First-principles data

Crystal & Symmetry & Case & Theory & Remark & Result \\
\hline
ZnRhY & Pnma, no. 62 & - & DFT (r2SCAN) & - & unscreened plasma frequency 3.9 eV; ⟨v_F²⟩^(1/2) 0.47 ×10⁶ m/s; Fermi-level density of states g(E$_{F}$) summed over spin 0.50 per eV per atom; λ$_{e}$-ph 0.40; transport EPC parameter 0.40; phonon energy at 50% of the integrated transport EPC strength λ$_{tr}$ 13 meV \\
In$_{2}$SiS$_{3}$ & P$\bar{1}$, no. 2 & free carriers (electrons) & HSE06 + spin-orbit coupling & - & Seebeck coefficient (1e+18 cm⁻³ doping, 600 K) -615 μV K⁻¹; Seebeck coefficient (1e+19 cm⁻³ doping, 600 K) -418 μV K⁻¹; Seebeck coefficient (1e+20 cm⁻³ doping, 600 K) -232 μV K⁻¹; Seebeck coefficient (1e+21 cm⁻³ doping, 600 K) -84 μV K⁻¹ \\
Cu$_{2}$Nb$_{2}$B & Cm, no. 8 & - & DFT (r2SCAN) & - & density 8.34 g/cm3; energy above the lowest-energy combination of other phases 66 meV per atom; cohesive energy (E$_{coh}$) 5.67 eV per atom; total DOS at the Fermi energy 0.37 per eV per atom \\
BiAg$_{2}$LaO$_{2}$Se$_{2}$ & P4mm, no. 99 & - & hybrid DFT (HSE06) & - & theoretical minimum direct band gap 1.300 eV \\
C10H10CdCl2N2 & P21/c & - & r2SCAN+rVV10 & - & theoretical E$_{gap}$ 3.7 eV \\
Ir$_{2}$ZrSi$_{2}$ & P4/nmm, no. 129 & - & DFT (r2SCAN) & - & color coordinate L* 75; a* -6; CIELAB b* (+ yellow, − blue) 0.00; CIE 1976 a,b chroma 6 \\
BaMgAlSn2 & I-4m2 & - & DFT (r2SCAN) & metallic, and in good metals electrons carry most of the heat & bulk/shear modulus ratio 2.41; longitudinal wave velocity 3.63 km s⁻¹; transverse acoustic velocity 1.88 km s⁻¹; average acoustic velocity 2.10 km s⁻¹; T$_{Debye}$ 205 K; minimum lattice thermal conductivity 0.44 W m-1 K-1 \\
BaGeMoO$_{5}$ & C2/c, no. 15 & - & r2SCAN+U & - & electric field gradient V$_{zz}$ at Ba 14.5 ×10²¹ V/m²; quadrupole asymmetry parameter for barium 0.16; magnitude of e²qQ/h at the Ba site 82.9 MHz; highest NQR transition frequency for Ba 41.6 MHz; electric field gradient V$_{zz}$ at Ge 1.49 ×10²¹ V/m²; quadrupole asymmetry parameter for germanium 0.07 \\